Calculated properties

BeLi2GeS4 (space group No. 82) was studied in r2SCAN, where its bulk modulus equals 52 GPa. Within r2SCAN+rVV10, Bi3La5 (space group No. 193) is found to have a bulk modulus of 54 GPa. Within r2SCAN, Ba2Ca(BO3)2 (space group C2/m) is found to have a bulk modulus of 86 GPa. Mn5FeAu2N2 (space group I4/mmm) was studied in PET-OMat-S (machine-learned potential), where its bulk modulus equals 137 GPa. FeCuAg2F7 (space group No. 15) was studied in r2SCAN+U, where its bulk modulus equals 72 GPa. Al2SrO4 (space group No. 173) was studied in r2SCAN, where its bulk modulus equals 88 GPa. Within r2SCAN, Fe8Mo3Ta (space group No. 156) is found to have a bulk modulus of 204 GPa. Co2NiTi (space group No. 123) was studied in PBEsol, where its bulk modulus equals 216 GPa. Within r2SCAN+U, MnBa3O5 (space group No. 140) is found to have a bulk modulus of 79 GPa. Within r2SCAN, IrRh3Ni4 (space group No. 12) is found to have a bulk modulus of 234 GPa. AgHfSc2 (space group No. 123) was studied in PET-OMat-S (machine-learned potential), where its bulk modulus equals 72 GPa. ZrTaP3O12 (space group No. 161) was studied in r2SCAN, where its bulk modulus equals 97 GPa. Within PBEsol, Ti2ZrN3 (space group No. 123) is found to have a bulk modulus of 277 GPa. Within r2SCAN, GaSc3 (space group No. 194) is found to have a bulk modulus of 71 GPa. Al4Ni5Ta (space group No. 123) was studied in PBEsol, where its bulk modulus equals 184 GPa. CrGdB4 (space group No. 55) was studied in r2SCAN, where its bulk modulus equals 199 GPa. Within r2SCAN, YScMn2Ge2C (space group Cm) is found to have a bulk modulus of 99 GPa. Al2GaC (space group No. 166) was studied in r2SCAN, where its bulk modulus equals 111 GPa. CaC2O4 (space group No. 53) was studied in r2SCAN, where its bulk modulus equals 52 GPa. La2SeSHF (space group P-6m2) (2 + 2 superlattice) was studied in SevenNet-l3i5 (machine-learned potential), where its bulk modulus equals 75 GPa. Within r2SCAN, PtAg2Au9 (space group P4/mmm) is found to have a bulk modulus of 151 GPa. Sr2CuAs2O8 (space group No. 12) was studied in r2SCAN, where its bulk modulus equals 63 GPa. ZnAl4As4Te (space group R3m) (on the lattice of ZnAl4As4Se) was studied in r2SCAN, where its bulk modulus equals 84 GPa. Within r2SCAN, Mn3W3B4 (space group No. 38) is found to have a bulk modulus of 273 GPa.